compound  space group  theory  remark  result
CsRbCa2As2  P4mm  r²SCAN+rVV10  -  principal EFG component V_zz at the Cs site -2.58 ×10²¹ V/m²; asymmetry parameter of the electric field gradient at Cs 0.00; magnitude of the Cs quadrupole coupling constant 0.214 MHz; highest nuclear quadrupole resonance frequency of cesium 0.046 MHz; principal EFG component V_zz at the Rb site -1.66 ×10²¹ V/m²; asymmetry parameter of the electric field gradient at Rb 0.00
tetragonal FeGeSc  P4/nmm, no. 129  r²SCAN  -  principal EFG component V_zz at the Ge site 1.97 ×10²¹ V/m²; asymmetry parameter of the electric field gradient at Ge 0.00; magnitude of the Ge quadrupole coupling constant 9.32 MHz; highest nuclear quadrupole resonance frequency of germanium 1.55 MHz
monoclinic Li7Sn3  P21/m, no. 11  r²SCAN  -  elastic tensor component C46 7.8 GPa
tetragonal Ga2MnNi  P4/mmm, no. 123  MACE-MPA-0 (machine-learned potential)  doubtful: it relaxed to a cell whose proportions differ from the given one's by over 8%; without LO-TO splitting  ω_max(Γ) 185 cm-1